First-principles data

| crystal | space group | method | result |
|---|---|---|---|
| SrZnSnSe4 | No. 40 | r²SCAN and r²SCAN+rVV10 | n (E ∥ a) 2.329; n (E ∥ b) 2.440; refractive index for light polarized along the c axis 2.646 |
| RbCd(NO2)3 | No. 146 | r2SCAN | ordinary refractive index 1.663; refractive index for light polarized along the c axis 1.660 |
| BaCu2GeS4 | P3121 | r2SCAN | ordinary refractive index 2.654; refractive index for light polarized along the c axis 2.649 |
| Ba5Si2N6 | No. 19 | r2SCAN | n (E ∥ a) 2.442; n (E ∥ b) 2.379; refractive index for light polarized along the c axis 2.502 |